Task: estimate the DFT (r2SCAN) result for In7GaO12 in C2/c, no. 15.
Answer: stiffness coefficient c44 70.5 GPa, stiffness coefficient c55 67.6 GPa, stiffness coefficient c66 65.3 GPa, stiffness coefficient c15 -0.4 GPa, stiffness coefficient c25 0.3 GPa and stiffness coefficient c35 0.2 GPa

Task: estimate the r2SCAN+U result for Sr2VO4 in P21/c, no. 14.
Answer: stiffness coefficient c46 -9.0 GPa

Task: estimate the r2SCAN+rVV10 result for Ba4PdPt in C2/m, no. 12.
Answer: stiffness coefficient c46 -2.1 GPa

Task: estimate the DFT (r2SCAN) result for Zr4Fe in I4/m, no. 87.
Answer: stiffness coefficient c11 134 GPa, stiffness coefficient c12 80.5 GPa, stiffness coefficient c13 65.7 GPa, stiffness coefficient c33 170 GPa, stiffness coefficient c44 28.4 GPa and stiffness coefficient c66 38.5 GPa

Task: estimate the DFT (r2SCAN) result for RhPdGaAl in P4mm.
Answer: stiffness coefficient c11 298 GPa, stiffness coefficient c12 106 GPa, stiffness coefficient c13 169 GPa, stiffness coefficient c33 198 GPa, stiffness coefficient c44 77.5 GPa and stiffness coefficient c66 73.9 GPa

Q: What does DFT (r2SCAN) give for HfMnSb2 in P-3m1?
A: The stiffness coefficient c11 is 105 GPa, the stiffness coefficient c12 is 42.4 GPa, the stiffness coefficient c13 is 49.5 GPa, the stiffness coefficient c33 is 116 GPa, the stiffness coefficient c44 is 66.9 GPa and the stiffness coefficient c14 is -3.5 GPa.

Q: What does r2SCAN+rVV10 give for K2PuCl6 in P-1, no. 2?
A: The stiffness coefficient c45 is 0.1 GPa, the stiffness coefficient c46 is 0.0 GPa and the stiffness coefficient c56 is -0.3 GPa.

Task: estimate the r2SCAN+U+rVV10 result for MnF4 in P21/c, no. 14.
Answer: stiffness coefficient c44 35.5 GPa, stiffness coefficient c55 21.4 GPa, stiffness coefficient c66 13.1 GPa, stiffness coefficient c15 -0.3 GPa, stiffness coefficient c25 -1.1 GPa and stiffness coefficient c35 -6.4 GPa

Task: estimate the DFT (r2SCAN) result for SrTi2Pt2 in I4/mmm, no. 139.
Answer: stiffness coefficient c11 186 GPa, stiffness coefficient c12 79.6 GPa, stiffness coefficient c13 81.7 GPa, stiffness coefficient c33 138 GPa, stiffness coefficient c44 40.6 GPa and stiffness coefficient c66 51.2 GPa

Task: estimate the DFT (r2SCAN) result for CaInGe in C2/m, no. 12.
Answer: stiffness coefficient c44 30.4 GPa, stiffness coefficient c55 29.0 GPa, stiffness coefficient c66 12.3 GPa, stiffness coefficient c15 -4.2 GPa, stiffness coefficient c25 4.0 GPa and stiffness coefficient c35 -5.2 GPa

Q: What does r2SCAN+rVV10 give for K3Pb2Cl8 in P-1, no. 2?
A: The stiffness coefficient c44 is 4.1 GPa, the stiffness coefficient c55 is 5.5 GPa, the stiffness coefficient c66 is 7.9 GPa, the stiffness coefficient c14 is -1.6 GPa, the stiffness coefficient c15 is -0.2 GPa and the stiffness coefficient c16 is 0.5 GPa.

Q: What does DFT (r2SCAN) give for Ca5Sn3H in I4/mcm, no. 140?
A: The stiffness coefficient c11 is 80.8 GPa, the stiffness coefficient c12 is 17.8 GPa, the stiffness coefficient c13 is 27.2 GPa, the stiffness coefficient c33 is 53.8 GPa, the stiffness coefficient c44 is 27.4 GPa and the stiffness coefficient c66 is 30.3 GPa.

Q: What does DFT (r2SCAN) give for Chevrel-phase YbMo6S8?
A: The stiffness coefficient c11 is 97.0 GPa, the stiffness coefficient c12 is 53.5 GPa, the stiffness coefficient c13 is 52.1 GPa, the stiffness coefficient c33 is 212 GPa, the stiffness coefficient c44 is 39.2 GPa and the stiffness coefficient c14 is 8.0 GPa.

Task: estimate the DFT (r2SCAN) result for Sc2CoSi2 in C2/m, no. 12.
Answer: stiffness coefficient c44 89.1 GPa, stiffness coefficient c55 78.9 GPa, stiffness coefficient c66 96.5 GPa, stiffness coefficient c15 1.2 GPa, stiffness coefficient c25 -0.6 GPa and stiffness coefficient c35 5.2 GPa

Q: What does DFT (r2SCAN) give for Sr2Zn4InGa3 in P-4m2, no. 115?
A: The stiffness coefficient c11 is 112 GPa, the stiffness coefficient c12 is 13.2 GPa, the stiffness coefficient c13 is 41.2 GPa, the stiffness coefficient c33 is 102 GPa, the stiffness coefficient c44 is 39.6 GPa and the stiffness coefficient c66 is 30.8 GPa.

Task: estimate the DFT (r2SCAN) result for Sr2NiAuAs2 in P-6m2, no. 187.
Answer: stiffness coefficient c11 142 GPa, stiffness coefficient c12 68.4 GPa, stiffness coefficient c13 31.9 GPa, stiffness coefficient c33 90.5 GPa and stiffness coefficient c44 30.7 GPa